Calculated properties

monoclinic Ba₃Ca₂Sb₄ in C2/m, No. 12 was studied in r²SCAN+rVV10, where its cell volume (Z = 2) equals 689.2 Å³.